Simulation summary

| crystal | space group | theory | result |
|---|---|---|---|
| Pb6In10S21 | C2/m | DFT (r2SCAN) | conventional cell volume 1699 Å³; number of atoms in the cell 74 |
| In2PSb | P4/mmm | DFT (LDA) | unit cell volume 94.78 Å³; number of formula units Z 1 |
| BAsO3 | P-1 | r2SCAN+rVV10 | unit cell volume (Z = 2) 123.5 Å³; volume per atom 12.35 Å³ |
| La2Pd2GeBi | P-6m2 | DFT (r2SCAN) | volume of the unit cell 151.3 Å³; number of atoms in the cell 6; volume per atom 25.21 Å³ |
| Ti4Ag | I4/mmm | r2SCAN+D3(BJ) | unit cell volume 167.8 Å³; number of formula units Z 2 |
| BaSc2Sn2 | I4/mmm | DFT (r2SCAN) | unit cell volume 312.7 Å³; number of atoms in the cell 10 |
| Cu2CoO4 | Fd-3m | DFT (r2SCAN) | cell volume V (56 atoms) 553.3 Å³ |
| YGa2Sb | P4/mmm | DFT-PBEsol | unit cell volume (Z = 1) 84.87 Å³; volume per atom 21.22 Å³ |
| BaMg4Ga2Sn | P4/mmm | vdW-DF3-opt1 | conventional cell volume 201.3 Å³; number of atoms in the cell 8 |
| LiRh2O4 | P21/c | DFT (r2SCAN) | volume of the unit cell 287.8 Å³; number of atoms in the cell 28 |
| LaPb2 | Cmmm | DFT-PBEsol | unit cell volume (Z = 4) 356.9 Å³ |
| c-boron nitride | - | r2SCAN+D4 | volume of the conventional unit cell (Z = 4) 46.80 Å³ |